First-principles data

Within DFT (r2SCAN), Ni3Si7P10 (space group P1) (no spin) is found to have a ρ_calc of 3.29 g/cc, an E_coh per atom of 4.32 eV per atom and a total DOS at the Fermi energy of 0.204 per eV per atom.